Tl3LiO2 in No. 12 | HSE06 | calculated electronic band gap: 1.16 eV
GaPdRuHf in No. 119 | TM | average DOS within approximately ±0.2 eV of the Fermi level: 0.268 states/eV per atom | Fermi-surface average of v_F: 6.854 10⁵ m/s
1L-ZrSSe/1L-WS2 | r²SCAN+rVV10 with HSE06 band edges | conduction band offset of ZrSSe with respect to WS2: -1.11 eV
NiScB3 in No. 63 | r2SCAN | minimum B–B interatomic distance: 1.77 Å | shortest Ni–B bond length: 2.01 Å | shortest Sc–B bond length: 2.45 Å